{"formula": "MgPtMoO6", "sg": "P42nm, tetragonal", "xc": "r²SCAN", "unit-cell volume [Å³]": 196.4, "number of atoms in the cell": 18}
{"formula": "ordered CrAs0.5P3.5", "sg": "Cc, monoclinic", "xc": "GGA-PBE", "unit-cell volume (40 atoms) [Å³]": 631.2}
{"formula": "Ba2CuTa3O10", "sg": "P4/mmm, tetragonal", "xc": "r²SCAN", "unit-cell volume [Å³]": 253.9, "number of atoms in the cell": 16}
{"formula": "V2SiN", "sg": "P4/mmm, tetragonal", "xc": "GGA-PBEsol", "remark": "not the ground state", "unit-cell volume [Å³]": 45.50, "number of atoms in the cell": 4}
{"formula": "SiSe2O6", "sg": "P21/c, monoclinic", "xc": "r2SCAN+D3(BJ)", "unit-cell volume [Å³]": 231.7, "number of formula units Z": 2}
{"formula": "Sc2SeS", "sg": "R3m", "xc": "r²SCAN", "unit-cell volume (hexagonal axes) [Å³]": 228.1, "number of atoms in the cell": 12}
{"formula": "In4P3Sb", "sg": "I-42m, tetragonal", "xc": "PBE+D3(BJ)", "unit-cell volume [Å³]": 446.8, "number of formula units Z": 2, "volume per atom [Å³]": 27.92}
{"formula": "LaPd4Al3", "sg": "R-3m, rhombohedral", "xc": "GGA-PBEsol", "unit-cell volume (hexagonal axes, Z = 3) [Å³]": 415.4}